Computed values

formula & space group & theory & area-normalized exfoliation energy [meV Å⁻²] & per-atom exfoliation energy [meV/atom] & single-layer ionization energy (IE) [eV] \\
\hline
PuCeBr6 & C2/m & r2SCAN+rVV10 & 13.1 & 81 & 5.74 \\